Computed values

Compound; Symmetry; System; measured; Theory; Remark; Result
LiCaSb; Pnma; (001) surface, 12.3 Å film; -; DFT-r2SCAN; -; computed minimum direct energy gap 1.234 eV
Cu3VTe2Se2; Cmm2; -; -; DFT-r2SCAN; -; "1D u_rms(Cu) at 0 K 0.049 Å; 1D u_rms(V) at 0 K 0.040 Å; 1D u_rms(Te) at 0 K 0.039 Å; 1D u_rms(Se) at 0 K 0.042 Å"
amorphous In2O3; -; interstitial Cl, mean over sites, Fermi level at the valence band's top, against Cl2 molecules; -; DFT-r2SCAN; "the same calculation in HSE06 failed its lab check; a learned potential made the glass"; "defect formation energy E_f in the +1 charge state 0.59 eV; defect formation energy E_f in the 0 charge state 1.49 eV; defect formation energy E_f in the -1 charge state 1.91 eV"
MnRh2Se4; Fd-3m; at 300 K; -; DFT-r2SCAN; -; "κ_ph 15 W/m-K; lattice thermal conductivity without isotope scattering 15 W/m-K; phonon thermal conductivity κ_ph in grains of size 100 nm 6.7 W/m-K; phonon thermal diffusivity 8.0 mm²/s; constant-volume volumetric heat capacity ρc_v 1.87 MJ/(m³ K); C_v-weighted anharmonic phonon linewidth as % of frequency 0.37"
hexagonal close-packed palladium; -; -; Pd (fcc, Fm-3m): longitudinal speed of sound 4540 m/s, or 4.54 km/s (293 K), transverse speed of sound 1900 m/s, Debye temperature 274 K; DFT-r2SCAN; metallic, and in good metals electrons carry most of the heat; "κ_el at 300 K from the Wiedemann–Franz relation 47 W/m-K; K/G 3.55; longitudinal sound velocity 4.62 km/s; transverse sound velocity 2.09 km/s; average acoustic velocity 2.36 km/s; characteristic Debye temperature Θ 284 K; minimum lattice contribution to the thermal conductivity 0.80 W/m-K"
KBeAsO4; I-4; -; -; DFT-HSE06; -; "computed lowest direct bandgap 6.46 eV; computed band gap in the presence of spin-orbit coupling 6.46 eV"
Ni₅Si; Cm, no. 8; -; -; r²SCAN with spin–orbit coupling; -; magnetization due to electron spin 0.32 T
AgMgVO₄; Pnma, no. 62; substitutional N impurity at the O site, site 8d at 0.11 0.55 0.68; -; r²SCAN with HSE06 band edges; -; "number of unpaired electrons (q = +1) 2; number of unpaired electrons (q = 0) 1; number of unpaired electrons (q = -1) 0.00"